[r2SCAN+rVV10] C7H5MnNO5 in P21/c, #14: principal EFG component Vzz at the N site = -7.46 ×10²¹ V/m², nitrogen electric field gradient (EFG) asymmetry parameter = 0.17, size of the N NMR quadrupolar coupling CQ = 3.69 MHz, highest pure quadrupole resonance frequency of nitrogen = 2.92 MHz, principal EFG component Vzz at the Mn site = -2.10 ×10²¹ V/m², manganese electric field gradient (EFG) asymmetry parameter = 0.41
[r2SCAN+rVV10] C8H8BF2LiN2O4 in P21/m: distance between the nearest carbon and hydrogen atoms = 1.09 Å, distance between the nearest carbon and nitrogen atoms = 1.15 Å, distance between the nearest carbon and oxygen atoms = 1.21 Å, distance between the nearest boron and fluorine atoms = 1.38 Å, distance between the nearest lithium and nitrogen atoms = 2.10 Å
[r²SCAN] Zr12AgAl3 in P4/mmm, #123: Zr 4d partial density of states at the Fermi level per eV per Zr atom = 1.00, Ag 4d partial density of states at the Fermi level per eV per Ag atom = 0.099, Al 3p partial density of states at the Fermi level per eV per Al atom = 0.21
[r2SCAN+rVV10] La2TeS2 in P-3m1, #164, at a temperature of 600 K: κL = 2.3 W/mK, lattice thermal conductivity without isotope scattering = 2.3 W/mK, lattice contribution to the thermal conductivity with 100 nm grains = 1.8 W/mK, thermal diffusivity due to phonons = 1.7 mm²/s, constant-volume volumetric heat capacity ρc_v = 1.36 MJ/(m³ K), heat-capacity-weighted relative anharmonic linewidth (% of phonon frequency) = 2.9
[r²SCAN] LaY6Sc in P4/mmm, #123: La 5d electron count per atom (filled states) = 2.6, occupied La 5d band centre relative to EF = -0.98 eV, La 4f electron count per atom (filled states) = 0.1, occupied La 4f band centre relative to EF = -0.55 eV, Y 4d electron count per atom (filled states) = 2.0, occupied Y 4d band centre relative to EF = -0.90 eV
[r²SCAN] Sr8IrGa2 in C2/m, #12: Sr 4d partial density of states at the Fermi level per eV per Sr atom = 0.74, Ir 5d partial density of states at the Fermi level per eV per Ir atom = 0.23, Ga 4s partial density of states at the Fermi level per eV per Ga atom = 0.019, Ga 4p partial density of states at the Fermi level per eV per Ga atom = 0.98
[r²SCAN] CaAg2Al in Pnma, #62: plasma energy = 3.32 eV, r.m.s. Fermi speed = 5.26 ×10⁵ m/s, figure of merit ρ0λ = 25.8 ×10⁻¹⁶ Ω m², plasma frequency along the direction where it is lowest = 2.23 eV, maximum Drude plasma frequency = 4.21 eV, ρλ product along the best axis = 17.4 ×10⁻¹⁶ Ω m²
[r²SCAN] orthorhombic perovskite lanthanum indate: K0 = 159 GPa
[SevenNet-0 (machine-learned potential)] IrIn2 in I4/mcm: frequency of the lowest Γ-point optical mode (negative values denote imaginary frequencies) = 46.90 cm^-1
[r2SCAN+rVV10] Rb3Ac2BiS6 in C2/m: volume = 31.1 Å^3/atom
[SevenNet-0 (machine-learned potential)] ZrNbN2 in P4/mmm, #123, +3.38% [110]/[001] shear strain (remark: without LO-TO splitting): top zone-centre optical mode = 377 cm^-1
[HISS] C8H9NOS in P-1, #2, pressurized to 1.5 GPa: calculated min. direct gap = 4.931 eV, hole effective mass (harmonic mean over directions) = 2.150 m_0